Simulation summary

crystal	symmetry	functional	cell volume V (hexagonal axes, 42 atoms) [Å³]	volume per atom [Å³]
O9Ra3Tc2	R-3m, #166	r2SCAN meta-GGA	617.8	14.71